| formula | symmetry | system | functional | remark | result |
|---|---|---|---|---|---|
| FePt5 | P4/mmm, tetragonal | - | r²SCAN | - | transverse speed of sound in a polycrystal 1.961 km/s; elastic Debye temperature 267.4 K |
| SrCaInSn | F-43m, cubic | - | r²SCAN | - | reflectance (450 nm) 49 %; reflectance (550 nm) 57 %; reflectance (633 nm) 64 %; reflectance (650 nm) 66 % |
| PbMnPuO5 | C2/c, monoclinic | - | r2SCAN+U shifted to the HSE06 gap | - | refractive index at long wavelengths 2.52; electronic permittivity 6.35; refractive index at 589 nm 3.08; birefringence at long wavelengths 0.288; birefringence at 589 nm 0.823; onset of direct absorption at 1 per μm 1.72 eV |
| RbMgInBr6 | P-31c, trigonal | - | r2SCAN+rVV10 | - | mean Bader basin volume (Rb) 29.4 Å³; mean Bader basin volume (Mg) 5.9 Å³; mean Bader basin volume (In) 15.1 Å³; mean Bader basin volume (Br) 40.0 Å³ |
| Re3N | P-6m2, hexagonal | - | r²SCAN | - | states at Fermi level with spin-orbit coupling 0.43 per eV per atom |
| Cu2In2Se3S | C2, monoclinic | copper on the indium site (CuIn), defect formation energy minimized over growth conditions | r2SCAN with HSE06 band edges | further charges may be stable | formation energy with Fermi level at valence band top (charge -1) 1.43 eV; formation energy with Fermi level at valence band top (charge -2) 1.93 eV |
| SbP3O4F4 | P1, triclinic | cell parameters taken from SbAs3O4F4 | HSE06+D3(BJ) | - | calculated band gap 4.61 eV |
| aluminium oxide (Al2O3) | P21/c, monoclinic | (10-2) face | r²SCAN | - | surface ionization energy 6.81 eV |
| Sc3PN | Cmcm, orthorhombic | - | r²SCAN | - | field gradient Vzz (P) -2.91 ×10²¹ V/m²; field gradient's asymmetry (P) 0.15; field gradient Vzz (N) -1.39 ×10²¹ V/m²; field gradient's asymmetry (N) 0.51; quadrupole coupling size (N) 0.688 MHz; highest NQR line (N) 0.603 MHz |
| CsBa2Al2F11 | I4/mmm, tetragonal | - | r²SCAN | - | hole mass (in the ab plane) 4.9 m_e; hole mass (along c) 3.9 m_e |
| Gd2Hf2O7 | C2/m | - | r2SCAN shifted to the HSE06 gap | - | refractive index at 589 nm (perpendicular to the ab plane) 1.86; refractive index at 589 nm (along b) 1.88; refractive index at 589 nm (along a) 1.90 |
| Cd2SnO4 | Pbam | - | r²SCAN | doubtful | static dielectric constant 13.4 |